| Formula | Symmetry | Functional | Result |
|---|---|---|---|
| Tb3Ni7B2 | P63/mmc, hexagonal | DFT-PBE | cell volume V (24 atoms) 319.7 Å³ |
| HgZn4Se4Te | Imm2, orthorhombic | DFT-PBEsol | cell volume V (20 atoms) 491.6 Å³; volume per atom 24.58 Å³ |
| MgSc2Te4 | Fd-3m, cubic | r²SCAN+rVV10 | unit cell volume 1752 Å³; number of formula units Z 8; volume per atom 31.28 Å³ |
| yttrium oxytelluride (Y2O2Te) | I4/mmm, tetragonal | DFT-r2SCAN | unit cell volume 191.9 Å³; number of formula units Z 2 |